Computed values

| Crystal | Space group | System | Method | Result |
|---|---|---|---|---|
| zinc blende ZnS | - | under uniaxial strain of -2% in the [111] direction | Stillinger-Weber (force field) | energy relative to the unstrained cell 1.719 meV/atom; uniaxial stress, positive in tension -1.441 GPa |
| hexagonal Li3P | P63/mmc | -1% biaxial strain in the (0001) plane | PBEsol+D3 | energy relative to the unstrained cell 1.220 meV/atom; mean in-plane stress, positive in tension -1.417 GPa |
| PbSiGe2 | Pmm2 | uniaxial [100] strain of +4.5%, laterally clamped | rev-vdW-DF2 | energy relative to the unstrained cell 13.88 meV/atom; uniaxial stress, positive in tension 3.444 GPa |
| diamond (C) | - | -1.6% (001) biaxial strain | GGA-PBE | energy relative to the unstrained cell 10.81 meV/atom; mean in-plane stress, positive in tension -19.50 GPa |
| C54 TiSi2 | Fddd | -1% (001) biaxial strain | MACE-MPA-0 (machine-learned potential) | energy relative to the unstrained cell 2.380 meV/atom; mean in-plane stress, positive in tension -2.790 GPa |
| Nb2AsP | Imm2 | +0.8% (001) biaxial strain | MACE-MPA-0 (machine-learned potential) | energy relative to the unstrained cell 2.273 meV/atom; mean in-plane stress, positive in tension 2.713 GPa |
| ScInN2 | P4/mmm | under +3.6% shear between [001] and [110] | DFT-LDA | energy relative to the unstrained cell 6.299 meV/atom; shear stress 4.798 GPa |
| rock salt ZrC | - | +0.75% (001) biaxial strain | PET-OMAD-S (machine-learned potential) | energy relative to the unstrained cell 2.398 meV/atom; mean in-plane stress, positive in tension 4.038 GPa |
| rock salt BaTe | - | uniaxial [110] strain of +1.5%, laterally clamped | MACE-MPA-0 (machine-learned potential) | energy relative to the unstrained cell 1.664 meV/atom; uniaxial stress, positive in tension 0.792 GPa |
| CaAlSiH | P3m1 | -1% (0001) biaxial strain | PBEsol+D3 | energy relative to the unstrained cell 1.986 meV/atom; mean in-plane stress, positive in tension -1.880 GPa |
| SnSi5 | I-4m2 | +1.5% (001) biaxial strain | GFN1-xTB (tight binding) | energy relative to the unstrained cell 3.538 meV/atom; mean in-plane stress, positive in tension 1.602 GPa |
| GaBAs2 | P-4m2 | -2% (001) biaxial strain | MS2 | energy relative to the unstrained cell 9.708 meV/atom; mean in-plane stress, positive in tension -4.330 GPa |